v2-sregTM gives CsEuTe2 in P63/mmc, No. 194 (uniaxial strain ε = +1.2% along [0001]) a magnetic moment of 1.51 μB/atom.